Simulation summary

With r2SCAN with HSE06 band edges, we obtain for Mo substituting for Sb in LiSbF$_{6}$ (lithium hexafluoroantimonate) (space group R$\bar{3}$, no. 148) (at the chemical potential limit most favorable to the defect) a ΔE$_{f}$(q = +1) with the Fermi energy at the VBM of -4.15 eV and a ΔE$_{f}$(q = -1) with the Fermi energy at the VBM of 6.95 eV.
Calculations on N substituting for S in ZnCu$_{2}$SiTe$_{3}$S (space group Cm, no. 8) (at the chemical potential limit most favorable to the defect) with r2SCAN with HSE06 band edges yield a ΔE$_{f}$(q = 0) with the Fermi energy at the VBM of 2.98 eV and a ΔE$_{f}$(q = -1) with the Fermi energy at the VBM of 3.02 eV.
Calculations on a Se vacancy in SiSe$_{2}$ (silicon diselenide) (space group I4/mcm, no. 140) (at the chemical potential limit most favorable to the defect) with r2SCAN+rVV10 with HSE06 band edges yield a ΔE$_{f}$(q = 0) with the Fermi energy at the VBM of 1.65 eV, a ΔE$_{f}$(q = -1) with the Fermi energy at the VBM of 3.98 eV and a ΔE$_{f}$(q = -2) with the Fermi energy at the VBM of 7.05 eV.
With r2SCAN with HSE06 band edges, we obtain for Ag vacancy in AgHg2AlS4 (space group I-42m) (in the growth that favours it most) (remark: further charges may be stable) a ΔE$_{f}$(q = +1) with the Fermi energy at the VBM of 0.54 eV and a ΔE$_{f}$(q = -1) with the Fermi energy at the VBM of 1.24 eV.
With r2SCAN with HSE06 band edges, we obtain for K substituting for Ba in walstromite (Ca$_{2}$BaSi$_{3}$O$_{9}$) (at the chemical potential limit most favorable to the defect) (remark: further charges may be stable) a ΔE$_{f}$(q = +1) with the Fermi energy at the VBM of 1.18 eV, a ΔE$_{f}$(q = 0) with the Fermi energy at the VBM of 0.83 eV and a ΔE$_{f}$(q = -1) with the Fermi energy at the VBM of 2.50 eV.
Calculations on a S vacancy in ordered CuGaSe$_{1.5}$S$_{0.5}$ (space group C2, no. 5) (at the chemical potential limit most favorable to the defect) with r2SCAN with HSE06 band edges yield a ΔE$_{f}$(q = -1) with the Fermi energy at the VBM of 2.77 eV and a ΔE$_{f}$(q = -2) with the Fermi energy at the VBM of 4.26 eV.
Calculations on a S vacancy in Bi$_{2}$TeS$_{2}$ (space group R3m, no. 160) (lattice site 3a (0 0 0.83), growth environment most favourable for its incorporation) with r2SCAN+rVV10 with HSE06 band edges (remark: further charges may be stable) yield a ΔE$_{f}$(q = +2) with the Fermi energy at the VBM of -0.83 eV, a ΔE$_{f}$(q = +1) with the Fermi energy at the VBM of 0.31 eV and a ΔE$_{f}$(q = 0) with the Fermi energy at the VBM of 1.08 eV.
With r2SCAN with HSE06 band edges, we obtain for Nd substituting for Hg in GaHg$_{2}$AgS$_{4}$ (space group I$\bar{4}$2m, no. 121) (at the chemical potential limit most favorable to the defect) a ΔE$_{f}$(q = +1) with the Fermi energy at the VBM of 0.04 eV and a ΔE$_{f}$(q = 0) with the Fermi energy at the VBM of 1.22 eV.
With r2SCAN with HSE06 band edges, we obtain for Ta substituting for Ti in anatase (titanium dioxide) (at the chemical potential limit most favorable to the defect) (remark: further charges may be stable) a ΔE$_{f}$(q = +1) with the Fermi energy at the VBM of -3.42 eV.
With r2SCAN with HSE06 band edges, we obtain for Te on Sb's site in Sb2O3 (space group Pccn) (in the growth that favours it most) a ΔE$_{f}$(q = +1) with the Fermi energy at the VBM of -0.72 eV, a ΔE$_{f}$(q = -1) with the Fermi energy at the VBM of 3.63 eV, a ΔE$_{f}$(q = -2) with the Fermi energy at the VBM of 5.78 eV and a ΔE$_{f}$(q = -3) with the Fermi energy at the VBM of 7.65 eV.
Calculations on As substituting for Ge in B20 RuGe (space group P2$_{1}$3, no. 198) (at the chemical potential limit most favorable to the defect) with r2SCAN with HSE06 band edges (remark: further charges may be stable) yield a ΔE$_{f}$(q = +1) with the Fermi energy at the VBM of 0.14 eV.
With r2SCAN with HSE06 band edges, we obtain for F substituting for S in In$_{6}$S$_{7}$ (hexaindium heptasulfide) (space group P2$_{1}$/m, no. 11) (2e site at (0.83, 0.25, 0.97), most favorable growth conditions for the defect) a ΔE$_{f}$(q = +1) with the Fermi energy at the VBM of 0.15 eV, a ΔE$_{f}$(q = 0) with the Fermi energy at the VBM of 0.95 eV and a ΔE$_{f}$(q = -1) with the Fermi energy at the VBM of 1.86 eV.
Calculations on interstitial Mg in Mg3Te2Se (space group Cc) (in the growth that favours it most) with r2SCAN+rVV10 with HSE06 band edges (remark: further charges may be stable) yield a ΔE$_{f}$(q = +2) with the Fermi energy at the VBM of -2.59 eV, a ΔE$_{f}$(q = +1) with the Fermi energy at the VBM of -0.07 eV and a ΔE$_{f}$(q = 0) with the Fermi energy at the VBM of 2.75 eV.
Calculations on Dy on Y's site in Y2TeSe2 (space group Immm) (in the growth that favours it most) with r2SCAN+rVV10 with HSE06 band edges yield a ΔE$_{f}$(q = +1) with the Fermi energy at the VBM of 0.04 eV and a ΔE$_{f}$(q = 0) with the Fermi energy at the VBM of 0.07 eV.
With r2SCAN+rVV10 with HSE06 band edges, we obtain for interstitial Te in Cd4Te3S (space group Pmn21) (in the growth that favours it most) a ΔE$_{f}$(q = +2) with the Fermi energy at the VBM of 0.95 eV and a ΔE$_{f}$(q = +1) with the Fermi energy at the VBM of 1.08 eV.
With r2SCAN+rVV10 with HSE06 band edges, we obtain for a Te-on-Ge antisite defect in Ge$_{3}$TeSe$_{2}$ (space group P3m1, no. 156) (growth environment in which the defect forms most readily, lattice site 1b (1/3, 2/3, 0.32)) (remark: further charges may be stable) a ΔE$_{f}$(q = +2) with the Fermi energy at the VBM of 0.82 eV, a ΔE$_{f}$(q = +1) with the Fermi energy at the VBM of 1.15 eV and a ΔE$_{f}$(q = 0) with the Fermi energy at the VBM of 1.36 eV.
With r2SCAN with HSE06 band edges, we obtain for Ho on Er's site in ErPO4 (space group I41/amd) (in the growth that favours it most) a ΔE$_{f}$(q = 0) with the Fermi energy at the VBM of 0.02 eV, a ΔE$_{f}$(q = -1) with the Fermi energy at the VBM of 7.76 eV and a ΔE$_{f}$(q = -2) with the Fermi energy at the VBM of 14.94 eV.
Calculations on Eu substituting for Al in Al$_{7}$BN$_{8}$ (space group Cm, no. 8) (4b site (0.34, 0.24, 0.17), under growth conditions most favorable to the defect) with r2SCAN with HSE06 band edges yield a ΔE$_{f}$(q = -3) with the Fermi energy at the VBM of 16.56 eV.
Calculations on Si substituting for Al in chalcopyrite Ga$_{0.5}$Al$_{0.5}$As (at the chemical potential limit most favorable to the defect) with r2SCAN with HSE06 band edges yield a ΔE$_{f}$(q = +1) with the Fermi energy at the VBM of -0.57 eV, a ΔE$_{f}$(q = 0) with the Fermi energy at the VBM of 1.34 eV and a ΔE$_{f}$(q = -1) with the Fermi energy at the VBM of 3.37 eV.
Calculations on Sm on Mg's site in olivine-type Mg2SiS4 (space group Pnma) (site 4c at 0.23 0.25 0.49, in the growth that favours it most) with r2SCAN with HSE06 band edges yield a ΔE$_{f}$(q = +1) with the Fermi energy at the VBM of -1.39 eV, a ΔE$_{f}$(q = 0) with the Fermi energy at the VBM of 1.71 eV, a ΔE$_{f}$(q = -1) with the Fermi energy at the VBM of 5.28 eV, a ΔE$_{f}$(q = -2) with the Fermi energy at the VBM of 9.76 eV and a ΔE$_{f}$(q = -3) with the Fermi energy at the VBM of 13.71 eV.
Calculations on an O vacancy in WLa$_{6}$O$_{12}$ (space group R$\bar{3}$, no. 148) (18f position, fractional coordinates 0.04, 0.81, 0.4, synthesis conditions most favouring the defect) with r2SCAN with HSE06 band edges (remark: further charges may be stable) yield a ΔE$_{f}$(q = +2) with the Fermi energy at the VBM of -5.02 eV and a ΔE$_{f}$(q = +1) with the Fermi energy at the VBM of -1.45 eV.
Calculations on a Hg vacancy in HgCuAgSiSe$_{4}$ (space group I$\bar{4}$, no. 82) (at the chemical potential limit most favorable to the defect) with r2SCAN with HSE06 band edges (remark: further charges may be stable) yield a ΔE$_{f}$(q = -1) with the Fermi energy at the VBM of 1.84 eV and a ΔE$_{f}$(q = -2) with the Fermi energy at the VBM of 2.08 eV.
With r2SCAN with HSE06 band edges, we obtain for F substituting for O in orthorhombic indium vanadate (8f position, fractional coordinates 0, 0.25, 0.05, synthesis conditions most favouring the defect) (remark: further charges may be stable) a ΔE$_{f}$(q = +1) with the Fermi energy at the VBM of -2.27 eV and a ΔE$_{f}$(q = 0) with the Fermi energy at the VBM of 0.94 eV.
Calculations on an Al-on-In antisite defect in Al$_{2}$InAs$_{3}$ (space group Cc, no. 9) (at the chemical potential limit most favorable to the defect) with r2SCAN+rVV10 with HSE06 band edges yield a ΔE$_{f}$(q = 0) with the Fermi energy at the VBM of 0.07 eV.